DFT results

Formula; Symmetry; Case; Theory; Remark; Electron mobility along the field by Monte Carlo [cm²/(V s)]
ZnBeS2; Pmc21; bands: hse06, direction: fastest, kelvin: 300, field: 100, length: 50; ensemble Monte Carlo (on r2SCAN's valleys corrected by HSE06); with couplings borrowed from higher states; 220